First-principles data

LaRuGeO (space group P4/nmm)
functional: r2SCAN+rVV10
abs(C_Q) for Ru: 95.3 MHz
highest Ru NQR frequency: 28.6 MHz
V_zz(Ge): 8.97 ×10²¹ V/m²
(V_xx − V_yy)/V_zz at the Ge site: 0.00
abs(C_Q) for Ge: 42.5 MHz
highest Ge NQR frequency: 7.08 MHz

CaLaAg3 (space group Cmcm)
functional: DFT-r2SCAN
abs(C_Q) for La: 18.6 MHz
highest La NQR frequency: 3.98 MHz

NaCaScF6 (space group P42nm)
functional: DFT-r2SCAN
abs(C_Q) for Ca: 2.08 MHz
highest Ca NQR frequency: 0.445 MHz
V_zz(Sc): 2.04 ×10²¹ V/m²
(V_xx − V_yy)/V_zz at the Sc site: 0.79
abs(C_Q) for Sc: 10.8 MHz
highest Sc NQR frequency: 2.16 MHz

K2CuMgCl5 (space group Cmc21)
functional: r2SCAN+rVV10
abs(C_Q) for Mg: 4.01 MHz
highest Mg NQR frequency: 1.11 MHz

HfNb2Mn (space group Immm)
functional: DFT-r2SCAN
abs(C_Q) for Nb: 25.9 MHz
highest Nb NQR frequency: 4.16 MHz
V_zz(Mn): 0.96 ×10²¹ V/m²
(V_xx − V_yy)/V_zz at the Mn site: 0.17
abs(C_Q) for Mn: 7.65 MHz
highest Mn NQR frequency: 2.28 MHz

SrIr3Al2 (space group P6/mmm)
functional: DFT-r2SCAN
abs(C_Q) for Al: 11.5 MHz
highest Al NQR frequency: 3.46 MHz

Ca4NS (space group P2/m)
functional: r2SCAN+rVV10
abs(C_Q) for S: 2.43 MHz
highest S NQR frequency: 1.31 MHz

SrInSnH (space group P3m1)
functional: r2SCAN+rVV10
abs(C_Q) for H: 0.023 MHz
highest H NQR frequency: 0.017 MHz

Rb6Ba4Cu12Se13 (space group Im-3)
functional: r2SCAN+rVV10
abs(C_Q) for Ba: 41.4 MHz
highest Ba NQR frequency: 20.7 MHz
V_zz(Cu): -3.05 ×10²¹ V/m²
(V_xx − V_yy)/V_zz at the Cu site: 0.28
abs(C_Q) for Cu: 16.2 MHz
highest Cu NQR frequency: 8.22 MHz

C16H19BrO3S (space group P-1)
functional: r2SCAN+rVV10
abs(C_Q) for Br: 548 MHz
highest Br NQR frequency: 274 MHz

C18H46Cl2N2O2Si2 (space group P-1)
functional: r2SCAN+rVV10
abs(C_Q) for Cl: 5.52 MHz
highest Cl NQR frequency: 2.98 MHz

SrCaCdP2 (space group Cmc21)
functional: r2SCAN+rVV10
abs(C_Q) for Ca: 1.34 MHz
highest Ca NQR frequency: 0.285 MHz
V_zz(Cd): 6.86 ×10²¹ V/m²
(V_xx − V_yy)/V_zz at the Cd site: 0.49

LiSr3TcO6 (space group R-3c)
functional: DFT-r2SCAN
abs(C_Q) for Sr: 37.4 MHz
highest Sr NQR frequency: 5.86 MHz
V_zz(Tc): -10.1 ×10²¹ V/m²
(V_xx − V_yy)/V_zz at the Tc site: 0.17
abs(C_Q) for Tc: 31.5 MHz
highest Tc NQR frequency: 5.24 MHz

CsCoCl3 (space group P63/mmc)
functional: r2SCAN+U+rVV10
abs(C_Q) for Co: 86.5 MHz
highest Co NQR frequency: 18.5 MHz
V_zz(Cl): -8.05 ×10²¹ V/m²
(V_xx − V_yy)/V_zz at the Cl site: 0.40
abs(C_Q) for Cl: 15.9 MHz
highest Cl NQR frequency: 8.16 MHz

CsKSiSe2S (space group C2/m)
functional: r2SCAN+rVV10
abs(C_Q) for S: 20.4 MHz
highest S NQR frequency: 10.7 MHz

InCrTeO6 (space group P-31c)
functional: r2SCAN+U
abs(C_Q) for Cr: 2.81 MHz
highest Cr NQR frequency: 1.41 MHz
V_zz(Te): 3.48 ×10²¹ V/m²
(V_xx − V_yy)/V_zz at the Te site: 0.03
V_zz(O): -10.7 ×10²¹ V/m²
(V_xx − V_yy)/V_zz at the O site: 0.94

Na2Cu2PoO6 (space group C2/m)
functional: r2SCAN+U
abs(C_Q) for Cu: 73.0 MHz
highest Cu NQR frequency: 36.6 MHz
V_zz(Po): 20.3 ×10²¹ V/m²
(V_xx − V_yy)/V_zz at the Po site: 0.98

TlAgTiBr6 (space group P312)
functional: r2SCAN+rVV10
abs(C_Q) for Ti: 0.748 MHz
highest Ti NQR frequency: 0.160 MHz
V_zz(Br): 18.0 ×10²¹ V/m²
(V_xx − V_yy)/V_zz at the Br site: 0.51
abs(C_Q) for Br: 134 MHz
highest Br NQR frequency: 69.9 MHz

Hf3Ni2RhGa3 (space group P-62m)
functional: DFT-r2SCAN
abs(C_Q) for Ga: 14.9 MHz
highest Ga NQR frequency: 7.46 MHz

La3NiIn5 (space group P-62m)
functional: DFT-r2SCAN
abs(C_Q) for Ni: 11.6 MHz
highest Ni NQR frequency: 5.80 MHz

Ti2ZnN (space group R-3m)
functional: DFT-r2SCAN
abs(C_Q) for Zn: 27.7 MHz
highest Zn NQR frequency: 8.30 MHz
V_zz(N): -0.11 ×10²¹ V/m²
(V_xx − V_yy)/V_zz at the N site: 0.00
abs(C_Q) for N: 0.056 MHz
highest N NQR frequency: 0.042 MHz

ScPd2Ga (space group P63/mmc)
functional: DFT-r2SCAN
abs(C_Q) for Pd: 55.7 MHz
highest Pd NQR frequency: 16.7 MHz
V_zz(Ga): 10.1 ×10²¹ V/m²
(V_xx − V_yy)/V_zz at the Ga site: 0.00
abs(C_Q) for Ga: 41.7 MHz
highest Ga NQR frequency: 20.8 MHz

TaPd8Al2 (space group Immm)
functional: DFT-r2SCAN
abs(C_Q) for Al: 3.75 MHz
highest Al NQR frequency: 1.08 MHz

Mn3N2 (space group R-3c)
functional: DFT-r2SCAN
abs(C_Q) for N: 0.274 MHz
highest N NQR frequency: 0.234 MHz

C3H18ClLaNO13P3 (space group Cc)
functional: r2SCAN+rVV10
abs(C_Q) for La: 26.6 MHz
highest La NQR frequency: 5.37 MHz
V_zz(Cl): -2.27 ×10²¹ V/m²
(V_xx − V_yy)/V_zz at the Cl site: 0.78
abs(C_Q) for Cl: 4.49 MHz
highest Cl NQR frequency: 2.46 MHz

CrTaO4 (space group C2/m)
functional: r2SCAN+U
abs(C_Q) for Ta: 459 MHz
highest Ta NQR frequency: 97.3 MHz

Sc2MnAg (space group P4/mmm)
functional: DFT-r2SCAN
abs(C_Q) for Mn: 20.5 MHz
highest Mn NQR frequency: 6.14 MHz
V_zz(Ag): -6.29 ×10²¹ V/m²
(V_xx − V_yy)/V_zz at the Ag site: 0.00

Ba2YBiO6 (space group R-3)
functional: DFT-r2SCAN
abs(C_Q) for O: 4.95 MHz
highest O NQR frequency: 1.48 MHz

SrCuIn2 (space group Cmcm)
functional: DFT-r2SCAN
abs(C_Q) for Cu: 7.29 MHz
highest Cu NQR frequency: 3.72 MHz
V_zz(In): 8.66 ×10²¹ V/m²
(V_xx − V_yy)/V_zz at the In site: 0.50
abs(C_Q) for In: 162 MHz
highest In NQR frequency: 26.4 MHz

2H-CuGaO2 (space group P63/mmc)
functional: DFT-r2SCAN
abs(C_Q) for Ga: 12.1 MHz
highest Ga NQR frequency: 6.05 MHz
V_zz(O): 2.01 ×10²¹ V/m²
(V_xx − V_yy)/V_zz at the O site: 0.00
abs(C_Q) for O: 1.24 MHz
highest O NQR frequency: 0.373 MHz

Nb2Rh2GaBi (space group I-42d)
functional: DFT-r2SCAN
abs(C_Q) for Bi: 52.7 MHz
highest Bi NQR frequency: 8.79 MHz

C18H11IN2O (space group P-1)
functional: r2SCAN+rVV10
abs(C_Q) for I: 1806 MHz
highest I NQR frequency: 541 MHz